DFT results

| Formula | Symmetry | Theory | Remark | Result |
|---|---|---|---|---|
| K3Gd3AlAs4 | P6_3mc | PBE+U | another spin order may be lower | total magnetic moment 23.95 μB/formula unit |
| CeNi5Sn3 | Cmcm | r2SCAN | - | net magnetic moment 0.00 μB per formula unit |
| SrFe2O3(O2) | P2/c | r2SCAN+U | - | total spin moment per formula unit 0.00 μB |
| Y5In2Bi | I4/mcm | r2SCAN | - | magnetic moment per formula unit 2.12 μB |
| P3N3F6 | Pnma | r2SCAN | - | net magnetic moment 0.00 μB/formula unit |
| MoFeIrSn | R3m | PBEsol | - | total spin moment 0.00 μB per formula unit |
| LaMnCu | Imma | LDA (VWN) | not the ground state | total magnetization 2.54 μB per formula unit |
| PrCo3B2 | P6/mmm | PBE | 4f moments left out | magnetic moment per formula unit 0.00 μB |
| MgPt2TiO4 | C2/m | r2SCAN | - | magnetic moment per formula unit 0.00 μB |
| Li2MgMn2O6 | C222_1 | r2SCAN | the magnetic order is undecided | magnetic moment 0.00 μB/formula unit |
| Ta2VFe | P4/mmm | PBEsol | - | magnetic moment per formula unit 0.22 μB |
| CaF2 | Fm-3m | HSE06 | - | magnetic moment 0.00 μB/formula unit |
| LaIr3 | R-3m | optB86b-vdW | - | magnetic moment per formula unit 0.00 μB |
| Co2AgCu | P4mm | LDA | another spin order may be lower | magnetic moment 2.92 μB per formula unit |
| FeCoGe4 | Cmmm | optB88-vdW | - | magnetic moment 0.50 μB/formula unit |
| spinel MnNi2O4 | - | LDA | doubtful | total spin moment 0.34 μB per formula unit |